Computed values

| formula | space group | theory | result |
|---|---|---|---|
| Na2AlF5 | P4/mmm | r²SCAN | volume of the unit cell (8 atoms) 104.7 Å³ |
| rorisite (CaFCl) | - | PET-OMAD-S (machine-learned potential) | volume of the unit cell (Z = 2) 99.94 Å³ |